Calculated properties

When TlIn3Te2 (P3m1) is calculated with r2SCAN+rVV10, the conventional cell volume is 189.1 Å³ and the number of atoms in the cell is 6.

When AsHf12Li24N23 (R3, No. 146) is calculated with r²SCAN, the conventional cell volume (hexagonal axes) is 1843 Å³ and the number of atoms in the cell is 180.

We ran PET-OMat-S (machine-learned potential) on Hf2MoN5Ti2 (I4mm, No. 107) and found that its conventional cell volume (20 atoms) is 213.1 Å³.

We ran r²SCAN on Mg2S3Ta (P-3m1, No. 164) and found that its conventional cell volume is 99.39 Å³ and its number of atoms in the cell is 6.

When C4Nb3ScY (Cm, No. 8) is calculated with PBEsol, the conventional cell volume is 238.1 Å³ and the number of atoms in the cell is 18.

We ran PBE on B2 AuZn and found that its conventional cell volume is 32.10 Å³ and its number of atoms in the cell is 2.

When RbSnInCl6 (P312) is calculated with optPBE-vdW, the conventional cell volume (Z = 1) is 300.0 Å³.

We ran PET-OMat-S (machine-learned potential) on Nb4GeC3 (P-43m) and found that its conventional cell volume (Z = 1) is 132.7 Å³ and its volume per atom is 16.58 Å³.

When As2K2S6Sn (P-3, No. 147) is calculated with r2SCAN+rVV10, the conventional cell volume (11 atoms) is 277.4 Å³.

We ran HSE06 on LiLu(NO3)4 (P1) and found that its conventional cell volume (18 atoms) is 398.7 Å³.

We ran r2SCAN+D3(BJ) on Hf2PtSe3Te3 (Cm, No. 8) and found that its conventional cell volume (Z = 2) is 482.8 Å³.

We ran r²SCAN on B2CoTi3 (Amm2, No. 38) and found that its conventional cell volume (36 atoms) is 417.2 Å³.